Calculated properties

Au$_3$Li (Fmmm); WC; N(E) within ~0.4 eV of E$_F$: 0.237 states/eV per atom
AlB$_{12}$C$_2$ (Cm), at 300 kelvin; r²SCAN; frequency below which phonons contribute 50% of κ$_L$ in 100 nm grains: 248 1/cm; frequency below which phonons contribute 90% of κ$_L$ in 100 nm grains: 453 1/cm
BC8 Si; r2SCAN + spin-orbit coupling (remark: The undoped crystal's own electrons and holes change the coefficient by 10 μV/K or more up to 10²⁰ per cm³ at 300 K, up to 10²⁰ at 600 K and up to 10²⁰ at 900 K, and the second set's often at heavier doping and lower temperature too. Those values, of which some even have their sign reversed, hang on the overlap, and on giving electrons and holes the same relaxation time. r2SCAN can close a real gap. HSE06 gives these bands no gap); relaxation-time-normalized electrical conductivity of the undoped crystal at 300 K: 7.0 ×10¹⁸ per Ω m s; relaxation-time-normalized electrical conductivity of the undoped crystal at 600 K: 10 ×10¹⁸ per Ω m s; relaxation-time-normalized electrical conductivity of the undoped crystal at 900 K: 15 ×10¹⁸ per Ω m s
Ti$_2$AlN MAX phase, at 600 kelvin; r²SCAN (remark: metallic, and in good metals electrons carry most of the heat; by r2SCAN, their part is 41 W/(m K) at 300 K; the lattice part leaves out scattering by electrons, so may be too high); lattice thermal conductivity (κ$_l$) along [100]: 20 W/m-K; lattice thermal conductivity along the b axis: 20 W/m-K; κ$_{ph}$ ∥ c: 11 W/m-K
Fm$\bar{3}$m NaBr(100) on a Fd$\bar{3}$m ZnAl$_2$O$_4$(100) substrate; r2SCAN+rVV10 with HSE06 band edges; valence band offset of NaBr with respect to ZnAl$_2$O$_4$: 0.918 eV; conduction band offset of NaBr with respect to ZnAl$_2$O$_4$: 0.216 eV
In$_2$TeSe$_4$ (I4/m); r2SCAN+rVV10; K/μ: 1.40; speed of longitudinal sound waves: 2.96 km s⁻¹; shear-wave speed c$_s$: 1.79 km s⁻¹; average elastic wave velocity v$_m$: 1.98 km s⁻¹; θ$_{Debye}$: 193 K; κ$_{min}$: 0.39 W/m-K
Ag3Sn3Ge2Sb6 (I-43m); HSEsol; calculated direct band gap: 1.21 eV; calculated SOC-corrected band gap: 0.92 eV; crystal density: 6.53 g/cm3; energy relative to competing phases: 94 meV per atom
Ti$_3$SnO$_8$ (Immm), holes; r2SCAN + spin-orbit coupling; absolute Seebeck coefficient S(T = 900 K) at doping level N = 1e+18 cm⁻³: 721 μV/K; absolute Seebeck coefficient S(T = 900 K) at doping level N = 1e+19 cm⁻³: 523 μV/K; absolute Seebeck coefficient S(T = 900 K) at doping level N = 1e+20 cm⁻³: 326 μV/K; absolute Seebeck coefficient S(T = 900 K) at doping level N = 1e+21 cm⁻³: 146 μV/K
HfSiTe (P4/nmm); r2SCAN+rVV10; elastic stiffness C11: 196 GPa; elastic stiffness C12: 39.4 GPa; elastic stiffness C13: 25.3 GPa; elastic stiffness C33: 42.5 GPa; elastic stiffness C44: 29.4 GPa; elastic stiffness C66: 80.8 GPa
PdCuZn$_6$ (C2/m); r²SCAN; Cu–Zn nearest-neighbor distance: 2.46 angstrom; Pd–Zn nearest-neighbor distance: 2.58 angstrom; shortest Zn–Zn distance: 2.60 angstrom
SrCoIn5 (P4/mmm); r²SCAN; mean atoms-in-molecules (AIM) charge on Sr: 1.21 e; mean atoms-in-molecules (AIM) charge on Co: -0.42 e; mean atoms-in-molecules (AIM) charge on In: -0.16 e
SrCa$_2$Te$_3$ (Immm), Ca$_{i}$, in the growth limit that most favours this defect; r2SCAN+rVV10 with HSE06 band edges (remark: further charges may be stable); E$_{form}$ at the VBM (q = +2): -0.95 eV; E$_{form}$ at the VBM (q = +1): 1.23 eV; E$_{form}$ at the VBM (q = 0): 3.52 eV
half-Heusler GdPtSb, at 600 kelvin; r²SCAN; ω at 50% κ$_{ph}$ accumulation: 45 1/cm; ω at 90% κ$_{ph}$ accumulation: 141 1/cm
SrMgIn$_4$ (Immm); r²SCAN; principal EFG component V$_{zz}$ at the Sr site: 1.95 ×10²¹ V/m²; η$_Q$(Sr): 0.41; absolute value of the nuclear quadrupole coupling constant of strontium: 14.4 MHz; max. NQR freq. (Sr): 2.36 MHz; principal EFG component V$_{zz}$ at the Mg site: 1.05 ×10²¹ V/m²; η$_Q$(Mg): 1
R$\bar{3}$m Sb(0001) deposited on P6/mmm LaZn$_5$(10$\bar{1}$0); r2SCAN+rVV10; separation work: 1.49 J/m²; minimum interfacial distance: 2.50 angstrom; contact potential difference (CPD): -0.04 eV
NaAl$_{11}$O$_{17}$ (P6$_3$/mmc); r2SCANh; unit-cell edge length a: 5.581 angstrom; lattice parameter c: 22.529 angstrom; vs lab value: a = 5.6, c = 22.5 Å (β-Al2O3)
Sr$_3$ONF (Imm2); HSE; volume: 18.2 Å³ per atom
CuAu-I ordered In$_{0.5}$Ga$_{0.5}$As (P$\bar{4}$m2), Si$_{In}$-H$_{i}$ complex, modeled as an ordered alloy; HSE; pair binding energy (positive means attraction) for (Si$_{In}$-H$_{i}$) (q = +2) formed from Si$_{In}$ (q = +1) + H$_{i}$ (q = +1): -0.17 eV; pair binding energy (positive means attraction) for (Si$_{In}$-H$_{i}$) (q = 0) formed from Si$_{In}$ (q = +1) + H$_{i}$ (q = +1) + 2 e⁻: 0.44 eV
BaGa2B2O7 (Cmcm), electrons; HSE06 + spin-orbit coupling; maximum power factor per unit relaxation time (PF/τ) at 300 K: 2.8 ×10¹⁰ W/(m K² s); maximum power factor per unit relaxation time (PF/τ) at 600 K: 7.6 ×10¹⁰ W/(m K² s); maximum power factor per unit relaxation time (PF/τ) at 900 K: 14 ×10¹⁰ W/(m K² s)
LiSbS$_2$ (C2/c); r2SCAN + spin-orbit coupling (remark: The undoped crystal's own electrons and holes change the coefficient by 10 μV/K or more up to 10¹⁸ per cm³ at 600 K and up to 10¹⁹ at 900 K, and the second set's often at heavier doping and lower temperature too. Those values hang on the gap, and on giving electrons and holes the same relaxation time. r2SCAN usually makes a gap too narrow. HSE06 gives these bands a gap of 0.92 eV); intrinsic Seebeck coefficient along the direction of highest electrical conductivity at 600 K: -100 μV/K; intrinsic Seebeck coefficient along the direction of highest electrical conductivity at 900 K: -106 μV/K; zero-doping Seebeck coefficient at 600 K in the second most conductive principal direction: -119 μV/K; zero-doping Seebeck coefficient at 900 K in the second most conductive principal direction: -138 μV/K
Ti$_5$MoAl$_2$ (I4/mmm); r²SCAN; Ti–Mo nearest-neighbor distance: 2.74 angstrom; shortest Ti–Ti distance: 2.74 angstrom; Ti–Al nearest-neighbor distance: 2.80 angstrom
C$_{10}$H$_{28}$Co$_2$N$_2$O$_{18}$ (P$\bar{1}$); r2SCAN+U+rVV10; elastic stiffness C44: 20.9 GPa; elastic stiffness C55: 16.5 GPa; elastic stiffness C66: 14.3 GPa; elastic stiffness C14: 0.8 GPa; elastic stiffness C15: 7.9 GPa; elastic stiffness C16: -7.7 GPa
Ga$_4$Al$_2$O$_9$ (P$\bar{3}$c1); r²SCAN; mean on-site interatomic force constant (IFC) for Ga: 296 N/m; mean on-site interatomic force constant (IFC) for Al: 311 N/m; mean on-site interatomic force constant (IFC) for O: 263 N/m
BaGeSiS$_4$ (P2$_1$/m); r2SCAN+rVV10; heat of formation: -1.19 eV atom⁻¹
witherite (BaCO3) (Pnma), interstitial Cu; r2SCAN with HSE06 band edges (remark: further charges may be stable); (1+/2+) charge transition level above the VBM: 1.03 eV; (1+/2+) charge transition level below the CBM: 5.24 eV; (1-/1+) charge transition level above the VBM: 4.58 eV; (1-/1+) charge transition level below the CBM: 1.70 eV
Sr$_7$Pt$_3$ (Pnma); r²SCAN; bulk modulus B: 30 GPa
CaLaRh2Al (Imm2); r²SCAN; bare intraband plasma frequency ħω_p: 3.52 eV; lowest bare plasma energy over all polarisations: 2.49 eV; lowest plasmon energy: 9.07 eV; solar absorptance of an opaque sample: 44 %; luminous transmittance T$_{lum}$ for a 10 nm thin film: 32 %; spectral extent of optical hyperbolicity: 0.00 eV
BiZrTaO$_6$ (P$\bar{3}$1c); r2SCAN shifted to the HSE06 gap; long-wavelength refractive index: 2.22; optical dielectric constant: 4.95; index of refraction n for 589 nm light: 2.30; birefringence Δn at long wavelengths: 0.071; birefringence value (Δn) at λ = 589 nm: 0.068; constringence: 23
CuMnSbO$_6$ (100) (P4$_2$nm), terminated by 3 O, with CuMnSb, pattern: 1 of 2 that end so beneath; r2SCAN+U; outward relaxation of surface O atoms relative to the slab center: 0.11 angstrom
Ca$_4$CrN$_4$ (Pnma); r²SCAN; hole effective mass along b: 0.86 m0; c-axis hole mass m$_h$,c: 5.7 m0; hole effective mass along the a axis: 14 m0
La2RhIr3Sn4 (P-4m2); r²SCAN; absorption cross section per particle volume (C$_{abs}$/V) for a small sphere immersed in water, 400 to 700 nm: 19 μm²/μm³; absorption cross section per particle volume (C$_{abs}$/V) for a small sphere immersed in water, 700 to 1350 nm: 6.2 μm²/μm³
Hf$_2$CoSn (100) (P2$_1$/m), 10.9-Å-thick slab; optB88-vdW (remark: doubtful: it includes the strain energy of another functional's geometry); surface energy γ: 1.43 J/m²